formula, space group, functional, result
ZnTe, P-3m1, MACE-MPA-0+D3(BJ) (machine-learned potential), volume of the conventional unit cell 115.3 Å³; number of atoms in the cell 4
SrZnSeTe, R3m, PBEsol, volume of the conventional unit cell (hexagonal axes) 318.8 Å³; number of atoms in the cell 12; volume per atom 26.56 Å³
CsRbSi2H4, P1, mBEEF, volume of the conventional unit cell 218.7 Å³; number of formula units Z 1
Tm, Fm-3m, CHGNet 0.3.0 (machine-learned potential), volume of the conventional unit cell 120.7 Å³; number of atoms in the cell 4